Calculated properties

CaLaON [P4/mmm] / r²SCAN / strongest infrared line: 88 cm-1 / strongest infrared line's intensity: 3519 km/mol / total infrared intensity: 6155 km/mol / highest polar longitudinal frequency: 528 cm-1
K3IrBr6 [P21/c] / r²SCAN+rVV10 / energy above hull: 32 meV/atom / cohesive energy: 3.24 eV/atom / density: 4.19 g/cm³ / formation energy with spin-orbit coupling: -1.309 eV/atom